- YAsTe (Pnma): r²SCAN+rVV10 bulk modulus 72 GPa
- In₂AuPt₂ (P4/mbm): DFT (r2SCAN) N(EF) with SOC 0.34 per eV per atom
- InZn₂AgSe₄ (I4̄2m): r²SCAN+SOC calculated VBM–CBM gap 0.87 eV
- ZnCdMg₂O₄ (I4̄2m), Li substituting for Mg (Li_{Mg}): r²SCAN with HSE06 band edges (remark: further charges may be stable) (−/0) charge transition level above the VBM 1.06 eV, (−/0) charge transition level below the CBM 1.93 eV
- Al₃Si₄Sb₃ (P3): r²SCAN+rVV10 ρ 3.64 g/cm³, atomization energy per atom 3.95 eV/atom
- Ta₂Zn₄O₉ (P3̄c1): r²SCAN + spin-orbit coupling SOC-induced valence-band spin splitting 0.00 meV, valence-band spin-splitting coefficient α 0.00 eV Å, conduction-band spin splitting 0.00 meV, conduction-band spin-splitting coefficient α 0.00 eV Å
- C3A (Ca₃Al₂O₆) (R3), (213̄1) face: DFT (r2SCAN) surface energy per unit area 1.29 J/m^2
- Mo₂V₄O₁₃ (P1): r²SCAN+U elastic shear modulus 49 GPa, modulus of elasticity in tension 119 GPa